Formula & Space group & Method & Formation energy [eV per atom] \\
\hline
Cr2WSbO8 & P2, No. 3 & DFT-r2SCAN & -2.09 \\